film of InGaO3(11-20) on BaZrO3(100); r²SCAN+rVV10 with HSE06 band edges; valence offset (film less substrate): 0.427 eV; conduction offset (film less substrate): -0.955 eV
CeTi2O6 in No. 15; r²SCAN; highest phonon frequency: 776 cm-1; highest longitudinal phonon frequency at gamma: 776 cm-1; mean phonon frequency: 356 cm-1; Debye temperature of the mean phonon frequency: 684 K; widest phonon gap: 39 cm-1; zero point energy: 66.3 meV/atom